We ran G0W0@r2SCAN, before the exciton on LaBN₂ in No. 2 and found that its computed band gap by G0W0, before the exciton is 3.61 eV.